DFT results

tetragonal Ta₅Cr₃ (P4/mmm)
functional: DFT (PBEsol)
B_0: 226 GPa